First-principles data

MGGAC gives Ti$_3$TaSn$_2$ intermetallic (No. 164) a calculated bandgap energy of 0.00 eV.
hybrid DFT (HSE06) predicts that winstanleyite (titanium tellurite) has a calculated bandgap energy of 4.19 eV.
hybrid DFT (HSE06) predicts that Ba2TiAs3 (Cmcm) has a calculated bandgap energy of 0.00 eV.
DFT (LDA) gives half-Heusler CuMgSb a calculated bandgap energy of 0.00 eV.
BEEF-vdW gives NbSnPtS6 (R3) a calculated bandgap energy of 0.00 eV.
HSEsol gives barium yttrium tantalum nitride (BaYTa$_2$N$_5$) (No. 123) a calculated bandgap energy of 0.00 eV.
r²SCAN+U predicts that rubidium uranium oxide (Rb$_3$U$_2$O$_7$) (No. 63) has a calculated bandgap energy of 1.42 eV.
PBEsol+SOC predicts that the (100) surface plane of cerium silver arsenide (CeAgAs$_2$) (No. 129) (6.1-Å-thick slab) has a calculated bandgap energy of 0.00 eV.